Calculated properties

Task: estimate the r²SCAN result for AsO<sub>6</sub>ScZn<sub>2</sub> (#15).
Answer: mean Zn Bader volume 10.3 Å3, mean Sc Bader volume 8.4 Å3, mean As Bader volume 6.0 Å3 and mean O Bader volume 12.5 Å3

Q: What does r²SCAN give for a (001)-oriented LuNiSn<sub>4</sub> surface (#65) (top layer Ni<sub>2</sub>Sn<sub>5</sub>, then Lu<sub>2</sub>Sn<sub>3</sub>)?
A: The workfunction is 4.52 eV.

Q: What does r2SCAN+rVV10 give for a neutral sulfur-site vacancy in BaS<sub>2</sub>Sn (#14) (site 4e at 0.42 0.66 0.11, S-rich)?
A: The formation energy before relaxation is 3.13 eV and the ΔM<sub>net</sub> is 0.0 Bohr magnetons.

Task: estimate the r2SCAN with HSE06 band edges result for an aluminum-on-zirconium substitution in polar orthorhombic O<sub>2</sub>Zr (remark: further charges may be stable).
Answer: FWHM at 300 K of the luminescence from electron capture by a centre of charge 0 0.71 eV

Q: What does PET-MAD-S 1.6 (machine-learned potential) give for AgAuGa<sub>2</sub>S<sub>4</sub> (#82) (1 + 1 superlattice)?
A: The E<sub>f</sub> is -0.56 eV atom⁻¹.

Q: What does HSE12s give for a (100)-oriented Ge<sub>2</sub>LaRu<sub>2</sub> surface (#139) (8.5 Å film) (remark: doubtful: it includes the strain energy of another functional's geometry)?
A: The γ<sub>surf</sub> is 2.02 J/m2.

Task: estimate the r2SCAN-L result for ordered Au<sub>2</sub>Sn<sub>0.5</sub>Si<sub>0.25</sub>Ge<sub>0.25</sub>Sb (#12).
Answer: density of states N(E) averaged over approximately E<sub>F</sub> ± 0.4 eV 0.417 states/eV per atom

Task: estimate the r2SCAN+rVV10 result for C<sub>16</sub>H<sub>20</sub>O<sub>3</sub>S (#9).
Answer: conduction-band effective mass at 2° from the a axis 1.6 m₀ and effective mass of electrons at an angle of 2° to the normal of the ab plane 10 m₀